First-principles data

When K2AgRhH6 [P-3m1] (constrained to the Rb2AgRhH6 lattice) is calculated with r2SCAN, the lowest ω_opt(Γ) (< 0 if imaginary) is -36.06 cm^-1.

We ran r2SCAN on HfCu3Si2 [C2/m] and found that its bulk modulus B0 is 153 GPa.